With r²SCAN, we obtain for Ta2MoS6 (tantalum molybdenum sulfide) (space group Cm) a volume of the conventional unit cell of 358.2 Å³ and a number of formula units Z of 2.

With PET-OMat-S (machine-learned potential), we obtain for ScIn3B3 (scandium indium boride) (space group R3m) a unit cell volume (hexagonal axes) of 444.6 Å³ and a number of atoms in the cell of 21.

Calculations on BaCaZn2Sn2 (space group P-3m1) with AM05 (remark: doubtful: it relaxed to a cell whose proportions differ from the given one's by over 8%) yield a conventional cell volume of 158.9 Å³ and a number of formula units Z of 1.

Calculations on GaCuZnBeSe4 (space group I-4) with PBE0 yield a unit cell volume of 334.2 Å³ and a number of atoms in the cell of 16.

Calculations on NbAsO3 (space group C2/c) with r2SCAN+rVV10 yield a volume of the conventional unit cell of 544.0 Å³ and a number of atoms in the cell of 40.

With r2SCAN+rVV10, we obtain for Na3RbHF3 (space group Pm-3m) a cell volume V of 129.7 Å³, a number of atoms in the cell of 8 and a volume per atom of 16.21 Å³.

Calculations on Ba3CaMg2 intermetallic (space group P4/mmm) with GGA-PBEsol yield a volume of the unit cell (6 atoms) of 257.4 Å³ and a volume per atom of 42.89 Å³.

Calculations on ScGaN2 (scandium gallium nitride) (space group P-4m2) with SevenNet-l3i5 (machine-learned potential) yield a unit cell volume of 53.00 Å³, a number of formula units Z of 1 and a volume per atom of 13.25 Å³.

With PET-OMat-S (machine-learned potential), we obtain for ZrPd8 intermetallic (space group I4/mmm) a unit cell volume (18 atoms) of 284.0 Å³.

With r²SCAN, we obtain for EuZn7Ni8(CN)32 (space group I222) a conventional cell volume (Z = 2) of 2734 Å³.

With r2SCAN+D3(BJ), we obtain for C5H9Cl4Hg2NO2 (space group P1) a conventional cell volume (Z = 2) of 612.5 Å³.

With r²SCAN, we obtain for VZnC (vanadium zinc carbide) (space group C2/m) a cell volume (78 atoms) of 853.3 Å³.